Computed values

When RbNa₃Ag₂As₂ [Pm] is calculated with r²SCAN+rVV10, the formation energy from the elements is -0.40 eV atom⁻¹.